Crystal & Space group & Case & Functional & Remark & Result \\
\hline
intermetallic Pt3CuGa & #15 & - & r²SCAN & - & energy above the convex hull 49 meV atom⁻¹; cohesion energy 5.15 eV atom⁻¹; DOS(E_F) 0.42 per eV per atom; unrenormalised electronic heat capacity coefficient 4.90 mJ/(mol K²); calculated density 16.7 g/cm3; SOC-corrected formation energy -0.365 eV atom⁻¹ \\
amorphous Sn70Ge30 oxide & - & - & r2SCAN+rVV10 & a learned potential made the glass & vibrational entropy at 300 K 2.32 k_B per atom; vibrational zero-point energy 72.0 meV atom⁻¹ \\
NbSiAs & #129 & -3% equibiaxial strain in (110) & PBEsol+DMFT & - & Sommerfeld constant 1.191 mJ/(mol K²) \\
intermetallic V7Rh & #229 & - & a learned potential, harmonic, at constant volume, without any electrons' part, on a structure that the potential relaxed and DFT didn't & - & MLIP harmonic C_V(298 K) 181.6 J/(mol K) \\